ScAl(BO3)2 (space group R-3), temperature: 300, grain: 20 by Boltzmann equation in PBEsol => average phonon thermal conductivity at 300 K from Boltzmann transport with the PBEsol functional 18.81 W/(m K), smallest principal value of the PBEsol BTE lattice thermal conductivity tensor at 300 K 16.91 W/(m K), max/min anisotropy ratio of κ_lat at 300 K from Boltzmann transport calculations using the PBEsol functional 1.17, mean relative phonon linewidth at 300 K (BTE, PBEsol) 0.90 %, interband tunnelling share of κ_lat at 300 K (Boltzmann equation, PBEsol functional) 2.00 %, κl,avg (300 K, grain size 20 nm, BTE/PBEsol) 7.31 W/(m K)